compound; space group; theory; remark; result
K4Na5Li3Bi4; P-43m; DFT (PBE); -; net moment per formula unit 0.00 μB
NaLiB2O4; P21/c; r²SCAN+rVV10; -; magnetic moment 0.00 μB per formula unit
RbNaBe2(BO3)2; P-3m1; HSE06 hybrid DFT; -; net moment 0.00 μB/formula unit
Ni2NbSi; R-3m; r2SCAN meta-GGA; -; net moment 1.27 μB per formula unit
La2Ti3O9; I23; r2SCAN meta-GGA; -; net moment 0.00 μB/formula unit
SrAg4Cd2; I4/mmm; r2SCAN meta-GGA; -; magnetic moment 0.00 μB/formula unit
LaNiBN; P4/nmm; r²SCAN+rVV10; -; magnetic moment 0.00 μB per formula unit
YNiGaGe2; Cmmm; r2SCAN meta-GGA; -; net moment 0.00 μB/formula unit
Sr3CaMn2O6(OH)2; P1; r²SCAN+rVV10; -; total spin moment 0.00 μB/formula unit
MgGaSbTe; R3m; r²SCAN+rVV10; -; net magnetic moment per formula unit 0.00 μB
DyMn2GeSi; I4mm; HSE06 hybrid DFT; another spin order may be lower; magnetic moment 12.96 μB per formula unit
cobalt monogermanide (CoGe); P6/mmm; r2SCAN meta-GGA; -; total spin moment 0.00 μB/formula unit